DFT results

Crystal & Space group & Theory & Remark & Result \\
\hline
ZnGe$_4$S$_5$ & No. 139 & GGA-PBEsol & - & cell volume (20 atoms) 370.3 Å³ \\
ScSH & No. 187 & PET-OMAD-S (machine-learned potential) & - & cell volume (3 atoms) 36.05 Å³ \\
Sr$_3$Cr$_2$Ge$_4$O$_{14}$ & No. 1 & PBE+U & - & cell volume (23 atoms) 316.7 Å³ \\
WPt$_3$ & No. 12 & r2SCAN meta-GGA & - & cell volume 730.1 Å³; number of formula units Z 12 \\
SrBiF$_7$ & No. 11 & r2SCAN meta-GGA & - & cell volume (Z = 2) 247.1 Å³ \\
Cd2Be2SeTe3 & P3m1 & HSE06 hybrid DFT & - & cell volume 216.3 Å³; number of formula units Z 1; volume per atom 27.04 Å³ \\
InSc$_5$N$_6$ & No. 187 & MACE-MPA-0 (machine-learned potential) & - & cell volume 163.7 Å³; number of atoms in the cell 12; volume per atom 13.64 Å³ \\
PbGd8O13 & P21/m & r2SCAN meta-GGA & - & cell volume 660.0 Å³; number of atoms in the cell 44 \\
Al$_{13}$Os$_4$ & No. 12 & GGA-PBEsol & - & cell volume (34 atoms) 518.3 Å³ \\
CaPt3Si & P4mm & r2SCAN meta-GGA & - & cell volume (Z = 1) 89.25 Å³ \\
Sr$_2$NH$_2$(NH$_2$) & No. 44 & r2SCAN meta-GGA & - & cell volume 233.6 Å³; number of formula units Z 2; volume per atom 14.60 Å³ \\
Pr$_6$Fe$_{13}$Ge & No. 140 & r2SCAN meta-GGA & - & cell volume (80 atoms) 1534 Å³ \\
Ti2TaMo3 & Cmm2 & GGA-PBEsol & - & cell volume 190.1 Å³; number of formula units Z 2 \\
W$_6$C$_5$ & No. 12 & GGA-PBEsol & - & cell volume 237.3 Å³; number of formula units Z 2 \\
SnC2Si5 & P-42m & PET-OMAD-S (machine-learned potential) & doubtful: it relaxed to a cell whose proportions differ from the given one's by over 8% & cell volume 125.0 Å³; number of formula units Z 1 \\
MnIr$_8$ & No. 139 & r2SCAN meta-GGA & - & cell volume 253.4 Å³; number of formula units Z 2 \\
CdMnO$_2$ & No. 166 & GGA-PBE & - & cell volume (hexagonal axes, 12 atoms) 148.2 Å³; volume per atom 12.35 Å³ \\
Cs$_3$K$_2$AgSb$_2$ & No. 166 & r2SCAN meta-GGA & - & cell volume (hexagonal axes) 1007 Å³; number of formula units Z 3; volume per atom 41.94 Å³ \\
PdNi$_2$AgSn$_2$ & No. 65 & HSE06 hybrid DFT & - & cell volume (12 atoms) 214.6 Å³ \\
TiAgInSn & No. 47 & PET-OMAD-S (machine-learned potential) & - & cell volume 76.10 Å³; number of formula units Z 1 \\
CaSn2N2 & R-3m & r2SCAN+rVV10 & - & cell volume (hexagonal axes) 273.9 Å³; number of formula units Z 3; volume per atom 18.26 Å³ \\
K$_4$Nb$_2$S$_{11}$ & No. 29 & r2SCAN meta-GGA & - & cell volume (68 atoms) 1799 Å³ \\
CdInAsS & R3m & r2SCAN meta-GGA & - & cell volume (hexagonal axes) 323.0 Å³; number of formula units Z 3; volume per atom 26.92 Å³ \\
YPtSi$_3$ & No. 107 & r2SCAN meta-GGA & - & cell volume (Z = 2) 172.8 Å³ \\